When AuSbF$_{6}$ in P-1 is calculated with r2SCAN + SOC, the valence spin splitting is 0.00 meV, the valence spin splitting coefficient α is 0.00 eV Å, the conduction spin splitting is 0.00 meV and the conduction spin splitting coefficient α is 0.00 eV Å. When ZnCaGe$_{2}$N$_{4}$ in I-4 is calculated with r2SCAN + SOC, the valence spin splitting is 0.00 meV and the conduction spin splitting is 0.00 meV.